DFT results

Task: estimate the SevenNet-0 (machine-learned potential) result for Sc2Pd2Sn [P4/mbm].
Answer: cell volume 194.1 Å³ and number of formula units Z 2

Q: What does r²SCAN+rVV10 give for hexagonal Zn2InAlO5 [P6_3/mmc]?
A: The unit cell volume (18 atoms) is 202.7 Å³.

Q: What does HSEsol give for orthorhombic Y2NiZnSi2 [Pmm2]?
A: The unit cell volume is 111.1 Å³ and the number of atoms in the cell is 6.

Task: estimate the PBE+D3 result for cubic perovskite CsCdF3 [Pm-3m].
Answer: cell volume (5 atoms) 94.52 Å³

Q: What does AM05 give for Nb2CAs MAX phase [P6_3/mmc]?
A: The unit cell volume is 112.9 Å³ and the number of formula units Z is 2.

Q: What does GFN1-xTB (tight binding) give for trigonal HfSi4C5 [P3m1]?
A: The volume of the conventional unit cell is 122.8 Å³ and the number of formula units Z is 1.

Q: What does PBEsol give for tetragonal ordered Ga0.2Al0.8N [I4/m]?
A: The volume of the unit cell is 170.1 Å³, the number of atoms in the cell is 20 and the volume per atom is 8.505 Å³.

Q: What does PBEsol give for triclinic CoRh3Ag2Cu2 [P1]?
A: The unit cell volume (8 atoms) is 108.1 Å³.

Task: estimate the MACE-MPA-0 (machine-learned potential) result for CaAl2HfO6 [R32].
Answer: unit cell volume (hexagonal axes, Z = 3) 302.3 Å³

Task: estimate the PBEsol result for monoclinic Pb2HgSTeSe [Cm].
Answer: cell volume 665.3 Å³ and number of atoms in the cell 24

Q: What does r²SCAN give for orthorhombic Cs2HgSn3S8 [P2_12_12_1]?
A: The conventional cell volume (56 atoms) is 1798 Å³.

Q: What does r²SCAN give for Hf7SnO16 [P1]?
A: The volume of the conventional unit cell (24 atoms) is 277.9 Å³.